compound	space group	case	method	Sommerfeld constant [mJ/(mol K²)]	experiment
hexagonal AlPd3	P6_3/mmc, hexagonal	-	PBEsol+DMFT	2.796	-
monoclinic Cu5AgNi2	C2/m, monoclinic	+1% uniaxial strain along [001]	PBEsol+DMFT	18.112	-
ScHf2VC4	P2/m	-	PBEsol+DMFT	3.904	-
cubic Nb2TaZr	Fm-3m, cubic	-	PBEsol+DMFT	18.956	-
TiAg5	P4/mmm	-	PBEsol+DMFT	14.970	-
IrMoO5	Amm2	at 4 GPa	PBEsol+DMFT	4.403	-
tetragonal CoCrV2 (1 1 0)	P4/mmm, tetragonal	8.1 Å film	PBEsol+DMFT	18.272	-
NiCu4In3	P3m1	-	PBEsol+DMFT	13.232	-
cubic GaNiPtRh	F-43m, cubic	+2.25% biaxial strain in the (110) plane, other dimensions held	PBEsol+DMFT	30.124	-
cubic Ni2Nb	Fd-3m, cubic	+1.6% biaxial strain in the (001) plane	PBEsol+DMFT	16.935	-
FeB-type TiB	-	-	PBEsol+DMFT	2.674	Sommerfeld coefficient 2.96 mJ/(mol K²)
SnVGe2	Pmc21	-	PBEsol+DMFT	10.160	-